Co3Ni4 [Cmcm] was studied in r²SCAN+DMFT at 600 K with a fixed double counting, where its spectral weight on magnetic ions normalised to the total at the poorer edge of the DMFT energy gap, assigned 0 if there is no gap or a broad band sets it equals 0.00 %. Mg5ZnO6 [R32] (biaxial ε∥ = +1%, (0001) plane) was studied in mBJ, where its calculated Eg (direct) equals 4.718 eV. Within HSE06, holes in HoN [Fm-3m] is found to have a largest ratio of power factor to scattering time at 300 K of 11 ×10¹⁰ W/(m K² s), a largest ratio of power factor to scattering time at 600 K of 33 ×10¹⁰ W/(m K² s) and a largest ratio of power factor to scattering time at 900 K of 82 ×10¹⁰ W/(m K² s). VO2 [Pnma] (for T = 600 K) was studied in r²SCAN+U, where its median phonon MFP for thermal transport equals 8.4 nm, its v_median of heat-carrying phonons equals 3.2 km/s and its median phonon lifetime (heat-carrying modes) equals 2.4 ps. Ag2AlSbS4 [P1] was studied in r2SCAN (remark: signs depend on the cell's orientation), where its piezoelectric coefficient e31 equals -0.11 C/m², its piezoelectric coefficient e32 equals -0.50 C/m², its piezoelectric coefficient e33 equals -0.36 C/m², its piezoelectric coefficient e34 equals -0.43 C/m², its piezoelectric coefficient e35 equals -0.52 C/m² and its piezoelectric coefficient e36 equals -0.17 C/m². Y2Pd2In3 [C2/m] was studied in r2SCAN, where its 450 nm reflectance equals 47 %, its 550 nm reflectance equals 53 %, its 633 nm reflectance equals 53 % and its 650 nm reflectance equals 54 %. Within r²SCAN0, AgMnAlTe3 [Cm] (remark: not the ground state) is found to have a net magnetization of 0.83 Bohr magnetons per atom. Within r²SCAN and r²SCAN+rVV10, WMoSeS3 [P3m1] is found to have an ε∞ of 11.6, an ionic dielectric constant of 0.12, an index of refraction (n) of 3.40, a Δn of 1.381, a reflectance in the transparent region below the gap of 0.297 and an electronic contribution to the polarizability of 20.9 Å³ per formula unit.